DFT results

* cubic perovskite calcium titanium oxide: vdW-DF2 cell volume 60.60 Å³, number of formula units Z 1, volume per atom 12.12 Å³
* Fe3Ga3Ge2 (iron gallium germanide) [No. 2]: r²SCAN volume of the unit cell 226.2 Å³, number of atoms in the cell 16
* GeSi3 [P-3m1]: r2SCAN+rVV10 volume of the conventional unit cell 495.4 Å³, number of formula units Z 6
* K3Sb2Te3 [No. 146]: r2SCAN+rVV10 volume of the conventional unit cell (hexagonal axes, 48 atoms) 2009 Å³, volume per atom 41.86 Å³
* Cu3ScGa2O6 (copper scandium gallium oxide) [No. 164]: r2SCAN+U unit cell volume (Z = 1) 138.4 Å³
* Ba2MnB2O6 [No. 12]: PBEsol (remark: not the ground state) volume of the conventional unit cell 278.4 Å³, number of atoms in the cell 22
* LuIr2Al3 intermetallic [No. 191]: PBEsol volume of the conventional unit cell 99.02 Å³, number of atoms in the cell 6, volume per atom 16.50 Å³
* TiNbCN [No. 156]: PBE unit cell volume 43.21 Å³, number of atoms in the cell 4
* Sc4AuAg2Al intermetallic [No. 166]: r²SCAN conventional cell volume (hexagonal axes, 24 atoms) 472.9 Å³, volume per atom 19.71 Å³
* mercury(II) metavanadate [No. 38]: PBEsol cell volume V 318.6 Å³, number of atoms in the cell 18
* C14H26Cl8Cu2N4O2 [No. 2]: r2SCAN+rVV10 cell volume (Z = 1) 609.8 Å³
* Cs3Hg6Tl [R-3m]: r²SCAN unit cell volume (hexagonal axes, 30 atoms) 1235 Å³